Simulation summary

CaPt4Bi12 (Im-3) was studied in r²SCAN+rVV10, where its Im ε_inter at ħω = 0.5 eV equals 106, its Im ε_inter at ħω = 0.75 eV equals 53, its Im ε_inter at ħω = 1 eV equals 31, its Im ε_inter at ħω = 1.25 eV equals 38, its Im ε_inter at ħω = 1.5 eV equals 36 and its Im ε_inter at ħω = 2 eV equals 24.